Simulation summary

Cs2KZnF6 (Fm-3m, No. 225) was studied in DFT-r2SCAN, where its μ0M equals 0.064 T and its DOS spin polarization at EF equals -100 %. GaCr2V2Se8 (Imm2, No. 44) was studied in DFT-r2SCAN, where its μ0M equals 0.38 T and its DOS spin polarization at EF equals 99 %. RbKEu2Bi2 (P4mm) was studied in r²SCAN+rVV10, where its μ0M equals 0.62 T. Within DFT-r2SCAN, Ti6FeTe2 (P-62m, No. 189) is found to have a μ0M of 0.022 T and a DOS spin polarization at EF of -9 %. Within DFT-r2SCAN, Fe3Rh3Pd2 (Immm, No. 71) is found to have a μ0M of 1.48 T and a DOS spin polarization at EF of -57 %. Co16Ni13 (I-43m, No. 217) was studied in DFT-r2SCAN, where its μ0M equals 1.44 T and its DOS spin polarization at EF equals -69 %. Cu2SbF8 (C2/m, No. 12) was studied in r²SCAN+U, where its μ0M equals 0.080 T and its DOS spin polarization at EF equals -100 %. PbSc3(BO3)4 (R32, No. 155) was studied in DFT-r2SCAN, where its μ0M equals 0.042 T and its DOS spin polarization at EF equals 48 %. Within DFT-r2SCAN, TiFeGe (I4/mmm, No. 139) is found to have a μ0M of 0.68 T and a DOS spin polarization at EF of 11 %. Within r²SCAN+U, Ba3Fe2InO9 (P-3m1, No. 164) is found to have a μ0M of 0.42 T and a DOS spin polarization at EF of 59 %. Tl2PbNpCl8 (P2/m, No. 10) was studied in r²SCAN+rVV10, where its μ0M equals 0.093 T. Within DFT-r2SCAN, U2N3 (P-3m1) is found to have a μ0M of 0.51 T and a DOS spin polarization at EF of 100 %. Hg2TiV2S6 (C2/m) was studied in r²SCAN+rVV10, where its μ0M equals 0.12 T and its DOS spin polarization at EF equals 82 %. La3Co4Al2 (C2/m, No. 12) was studied in DFT-r2SCAN, where its μ0M equals 0.34 T and its DOS spin polarization at EF equals -4 %. AlTa4Te6Se2 (Imm2, No. 44) was studied in r²SCAN+rVV10, where its μ0M equals 0.035 T. Within DFT-r2SCAN, Ta4CrMn (P4/mmm, No. 123) is found to have a μ0M of 0.032 T and a DOS spin polarization at EF of -22 %. Within r²SCAN+rVV10, Rb3Ac3NpS8 (R-3m, No. 166) is found to have a μ0M of 0.070 T. ZnNpF6 (Fm-3m) was studied in r²SCAN+U, where its μ0M equals 0.24 T. C2H14Cl2CuN10O14 (P-1, No. 2) was studied in r²SCAN+rVV10, where its μ0M equals 0.029 T. Sr6Al2Bi (Immm, No. 71) was studied in DFT-r2SCAN, where its μ0M equals 0.034 T and its DOS spin polarization at EF equals 31 %. Within DFT-r2SCAN, Fe3Ga (I4/mmm, No. 139) is found to have a μ0M of 1.81 T and a DOS spin polarization at EF of -30 %. Within DFT-r2SCAN, Mn2Fe2Co2GaAl (P-4m2, No. 115) is found to have a μ0M of 0.71 T and a DOS spin polarization at EF of 80 %. Within r²SCAN+rVV10, RaPuCl6 (R-3, No. 148) is found to have a μ0M of 0.18 T. Cs3PbPu2O9 (Cm, No. 8) was studied in DFT-r2SCAN, where its μ0M equals 0.042 T. Within DFT-r2SCAN, Sr2MnPt3Ge4 (P-4m2, No. 115) is found to have a μ0M of 0.21 T and a DOS spin polarization at EF of 6 %. Within DFT-r2SCAN, Ba12V4O19 (C2/m, No. 12) is found to have a μ0M of 0.074 T and a DOS spin polarization at EF of 100 %. Within DFT-r2SCAN, MnNi4 (Immm, No. 71) is found to have a μ0M of 1.37 T and a DOS spin polarization at EF of -57 %. As measured, Ni0.8Mn0.2 (alloy) has a saturation moment per atom of 0.43 μB (96 K, at elevated temperature, not extrapolated to 0 K, magnetization). Within DFT-r2SCAN, Mn2Au3Al3 (P63/mcm, No. 193) is found to have a μ0M of 0.68 T and a DOS spin polarization at EF of -19 %. Within r²SCAN+U, CuMn(PO4)2 (P21/m, No. 11) is found to have a μ0M of 0.32 T and a DOS spin polarization at EF of 96 %. Na3Pu2F8 (Cmmm, No. 65) was studied in r²SCAN+U, where its μ0M equals 0.70 T and its DOS spin polarization at EF equals 100 %. Within r²SCAN+U, FeTiIrO6 (P-31c, No. 163) is found to have a μ0M of 0.37 T and a DOS spin polarization at EF of 100 %. YFeO4 (I41/amd) was studied in r²SCAN+U, where its μ0M equals 0.44 T.